Calculated properties

| crystal | space group | functional | result |
|---|---|---|---|
| HfTaP | Pnma | r2SCAN | Ta–P nearest-neighbor distance 2.52 angstrom; Hf–P nearest-neighbor distance 2.69 angstrom |
| Ba4Co3NbO12 | P1 | r2SCAN+U | Co–O nearest-neighbor distance 1.84 angstrom; Nb–O nearest-neighbor distance 1.94 angstrom; Ba–O nearest-neighbor distance 2.77 angstrom |
| CaLa2Y3Te6 | C2/m | r2SCAN+rVV10 | Y–Te nearest-neighbor distance 3.02 angstrom; Ca–Te nearest-neighbor distance 3.12 angstrom; La–Te nearest-neighbor distance 3.18 angstrom |
| AgSbS3 | R-3 | r2SCAN+rVV10 | Ag–S nearest-neighbor distance 2.43 angstrom; Sb–S nearest-neighbor distance 2.53 angstrom |
| Mg2Rh4GaSi | P4/mmm | r2SCAN | Mg–Rh nearest-neighbor distance 2.57 angstrom; Rh–Si nearest-neighbor distance 2.57 angstrom; Rh–Ga nearest-neighbor distance 2.63 angstrom |
| B2 W0.5Mo0.5 | - | r2SCAN | W–Mo nearest-neighbor distance 2.74 angstrom |
| CoNi9Rh2 | P4/mmm | r2SCAN | Co–Ni nearest-neighbor distance 2.45 angstrom; shortest Ni–Ni distance 2.45 angstrom; Ni–Rh nearest-neighbor distance 2.53 angstrom |
| Rb2Hg2Te2Se | C2/m | r2SCAN+rVV10 | Hg–Se nearest-neighbor distance 2.62 angstrom; Hg–Te nearest-neighbor distance 2.83 angstrom; Rb–Se nearest-neighbor distance 3.33 angstrom |